{"compound": "Na3LuSnO5", "space_group": "C2/m", "method": "r2SCAN meta-GGA", "magnetic moment [μB/formula unit]": 0.00}
{"compound": "CuAuInGaTe4", "space_group": "I-4", "method": "HSE06+D3", "total magnetic moment [μB/formula unit]": 0.00}
{"compound": "Ba8PbGe3", "space_group": "Pm", "method": "r2SCAN+rVV10", "net magnetic moment [μB/formula unit]": 0.00}
{"compound": "Ba2Ni", "space_group": "C2/m", "method": "r2SCAN+rVV10", "total magnetic moment [μB/formula unit]": 0.00}
{"compound": "Os2GaAl3", "space_group": "Amm2", "method": "r2SCAN meta-GGA", "total magnetic moment [μB per formula unit]": 0.00}
{"compound": "ZrAuGa", "space_group": "P-6m2", "method": "r2SCAN meta-GGA", "total magnetic moment [μB per formula unit]": 0.00}
{"compound": "CuAgZn2", "space_group": "I4/mmm", "method": "r2SCAN meta-GGA", "total magnetic moment [μB per formula unit]": 0.00}
{"compound": "PtCoRh3Ni3", "space_group": "Pmm2", "method": "DFT (PBEsol)", "remark": "another spin order may be lower", "total magnetic moment [μB per formula unit]": 4.61}